According to r2SCAN+rVV10, the HoRh(110)/NiS(02-21) interface has a separation work of 2.90 J m-2, a shortest distance across the interface of 2.35 Å and a work function of the film minus that of the substrate of -1.71 eV.